Simulation summary

r2SCAN+rVV10 gives Co2B(211) deposited on TmAu(100) a separation work of 4.21 J m-2, a shortest nearest-neighbour distance across the interface of 2.60 Å and a work function difference (Co2B minus TmAu) of 1.44 eV.
r2SCAN+rVV10 gives the (20-1) surface of Hf3ZrN (space group Cm) a surface energy of 2.42 J m-2.